Computed values

Compound; Symmetry; System; Method; Remark; Result; experiment
C5H5CuN6O; P21/c; -; DFT-HSE06; -; "calculated E_g (direct) 1.35 eV; calculated E_g^SOC 1.25 eV"; -
RbMgSb; P4/nmm, no. 129; at 0.5 GPa; DFT-PBEsol; -; lowest ω_opt(Γ) (< 0 if imaginary) 63.57 cm^-1; -
La2OSBr2; Pmc21, no. 26; -; r2SCAN+rVV10; -; "in-plane electron effective mass 0.76 m₀; m*_DOS (electrons) 1.3 m₀; effective density of states in the conduction band at 300 K 3.9e+19 per cm³; energy separation between the two lowest conduction bands 0.69 eV; hole effective mass 3.6 m₀; in-plane hole mass 4.5 m₀"; -
BaRh(BO3)2; R-3, no. 148; -; DFT-r2SCAN; -; "B/G 2.88; longitudinal sound velocity v_L 5.88 km s⁻¹; transverse sound velocity 2.86 km s⁻¹; mean sound velocity v_m 3.22 km s⁻¹; Debye temperature 414 K; κ_L,min 1.2 W/(m·K)"; -
Ba3PdGa2; C2/c, no. 15; -; DFT-r2SCAN; -; mean atomic volume 34 Å³/atom; -
AgZnPO4 (silver zinc phosphate); P21/c, no. 14; silver self-interstitial (Ag_i); DFT-HSE06; -; "charge-state transition level (+/0) referenced to the VBM 3.00 eV; charge-state transition level (+/0) under the CBM 0.59 eV; charge-state transition level (0/−) referenced to the VBM 3.05 eV; charge-state transition level (0/−) under the CBM 0.54 eV"; -
YSc5Se6; C2/m; -; DFT-r2SCAN; -; "CIELAB lightness L* 71; a* 10; CIELAB yellow-blue coordinate b* 58; C* (CIELAB color) 59"; -
Sc3Zr3NiTe2; P-62m; -; DFT-r2SCAN; -; N(E_F) including spin-orbit coupling 0.81 per eV per atom; -
BaSO3 (barium sulfite); Pm, no. 6; -; DFT-r2SCAN; -; "shear elastic modulus 17.9 GPa; modulus of elasticity 48.3 GPa; Poisson's ratio 0.35; density ρ 4.33 g/cc; K 50.2 GPa; elastic anisotropy index Aᵁ 5.2"; BaSO3 (monoclinic, P21/m): density = 4.44 g/cm³ (298 K)
YPt3(100) deposited on Ge2As2Te5(0001); -; -; r2SCAN+rVV10; -; "shortest nearest-neighbour distance across the interface 2.57 Å; interface dipole 0.823 eV"; -
HgZr(AsO4)2; C2/m, no. 12; -; DFT-r2SCAN; -; "absolute value of eQV_zz/h at the arsenic nucleus 13.6 MHz; As NQR frequency ν_NQR (highest line) 6.99 MHz"; -
BaSrCuGeSi2; Fmmm, no. 69; -; DFT-r2SCAN; -; "reflectance (λ = 450 nm) 40 %; reflectance (λ = 550 nm) 42 %; reflectance (λ = 633 nm) 40 %; reflectance (λ = 650 nm) 40 %"; -
ZnGaSn; F-43m, no. 216; -; DFT-r2SCAN; -; "average Bader charge of Zn -0.08 e; average Bader charge of Ga 0.04 e; average Bader charge of Sn 0.04 e"; -
Rb2Li2P2Se6; C2/m, no. 12; -; r2SCAN with spin–orbit coupling; -; "valence-band spin splitting Δ_v 0.00 meV; valence-band spin-splitting coefficient α 0.00 eV Å; energy separation of the spin-split conduction bands 0.00 meV; spin-splitting coefficient α for conduction electrons 0.00 eV Å"; -
PbZrO3 (PZO); P4mm, no. 99; hole transport; r2SCAN with spin–orbit coupling; -; peak relaxation-time-normalized power factor at 600 K with S at least 100 μV K⁻¹ in absolute value 23 ×10¹⁰ W/(m K² s); -
MoPt2-type WPt2; -; -; DFT-r2SCAN; -; "a-axis resistivity at 300 K 9.3 uOhm cm; resistivity ρ_b at T = 300 K 20 uOhm cm; ρ (I ∥ c) at 300 K 37 uOhm cm"; -
P63/mmc Ti(0001) on R3c BiAlO3(11-20); -; -; r2SCAN+rVV10; -; "shortest nearest-neighbour distance across the interface 1.93 Å; interface dipole 0.458 eV"; -
Hf2NiGa3; Cm, no. 8; -; DFT-r2SCAN; -; total magnetic moment per atom 0.0 μB per atom; -
MnVF6; P-1; -; r2SCAN+U; -; "closest V–F contact distance 1.84 Å; closest Mn–F contact distance 2.07 Å"; -
Sr3WN4; Pmn21, no. 31; lanthanum substituting for strontium (LaSr), site 4b at 0.24 0.33 0.5, in the growth that favours it most; r2SCAN with HSE06 band edges; -; defect formation enthalpy with the Fermi energy at midgap -0.19 eV; -
CoP2O7; P-1, no. 2; -; r2SCAN+U; -; "mean Bader basin volume V_Bader of Co 6.5 Å³; mean Bader basin volume V_Bader of P 2.8 Å³; mean Bader basin volume V_Bader of O 14.0 Å³"; -
Mg3ZrRh3; Cmmm; -; DFT-r2SCAN; -; "absorptive part of the interband relative permittivity at 0.5 eV 60; absorptive part of the interband relative permittivity at 0.75 eV 39; absorptive part of the interband relative permittivity at 1 eV 24; absorptive part of the interband relative permittivity at 1.25 eV 21; absorptive part of the interband relative permittivity at 1.5 eV 20; absorptive part of the interband relative permittivity at 2 eV 17"; -
CaY2HfO6; R3, no. 146; -; DFT-r2SCAN; -; "elastic constant C11 267 GPa; elastic constant C12 131 GPa; elastic constant C13 86.5 GPa; elastic constant C33 182 GPa; elastic constant C44 66.4 GPa; elastic constant C14 8.4 GPa"; -
ordered Ga0.1875Al0.8125; Amm2, no. 38; -; DFT-r2SCAN; metallic, and in good metals electrons carry most of the heat; "B/G 3.09; longitudinal sound velocity v_L 5.83 km s⁻¹; transverse sound velocity 2.77 km s⁻¹; mean sound velocity v_m 3.12 km s⁻¹; Debye temperature 368 K; κ_L,min 0.99 W/(m·K)"; -
ordered Hf0.75Ti0.25V2; Cm, no. 8; -; DFT-r2SCAN; -; "maximum ρλ over the transport axes 24.8 ×10⁻¹⁶ Ω m²; transport spin polarization P_t -1 %"; -
Rh2CrGa; I4/mmm, no. 139; -; r2SCAN with spin–orbit coupling; -; "rhodium orbital moment m_orb for the [0 1 0.10] spin direction 0.011 Bohr magnetons; Rh orbital moment for magnetization along the a axis 0.003 Bohr magnetons"; -
amorphous Si29.7La8.8B3.3O19.2N39; -; -; r2SCAN+rVV10; a learned potential made the glass; "clamped-ion relative permittivity 3.95; ε(0) 11.5"; -
Mg6AgGa; I4/mmm, no. 139; -; DFT-r2SCAN; -; "unscreened free-electron (Drude) plasma energy 7.08 eV; smallest eigenvalue of the unscreened plasma frequency tensor 6.95 eV; lowest plasmon energy ħω_pl 11.24 eV; Q_LSP (−ε′/ε″) at 633 nm 2.1; fraction of incident sunlight absorbed by an opaque specimen 14 %; daylight transmission at 10 nm thickness 19 %"; -
SnB4O7 (tin tetraborate); Pmn21, no. 31; missing tin atom (VSn); r2SCAN with HSE06 band edges; further charges may be stable; "charge-state transition level (−/2−) referenced to the VBM 1.23 eV; charge-state transition level (−/2−) under the CBM 3.57 eV"; -
ScPt3Ga2; P63/mmc, no. 194; -; DFT-r2SCAN; -; "volume-normalised absorption cross-section of a small spherical particle in water over 400–700 nm 15 μm²/μm³; volume-normalised absorption cross-section of a small spherical particle in water over 700–1350 nm 6.5 μm²/μm³"; -
Li2GaScO4; I-4, no. 82; -; DFT-PBEsol; -; mean atomic volume 11 Å³/atom; -
BaY2S3; P-3m1, no. 164; -; DFT-r2SCAN; -; B_0 77 GPa; -